* tetragonal Ca<sub>2</sub>Zr<sub>3</sub>Ge<sub>4</sub> (space group P4<sub>1</sub>2<sub>1</sub>2, tetragonal): r2SCAN calculated band gap 0.00 eV
* orthorhombic LaCo<sub>2</sub>AlC (space group Cmcm, orthorhombic): HSE06 calculated band gap 0.00 eV
* triclinic MgTi<sub>5</sub>S<sub>10</sub> (space group P-1, triclinic): r2SCAN calculated band gap 0.00 eV
* tetragonal Co<sub>5</sub>InAl<sub>4</sub> (space group P4/mmm, tetragonal), (110) facet, 6.0 Å film: BEEF-vdW calculated band gap 0.00 eV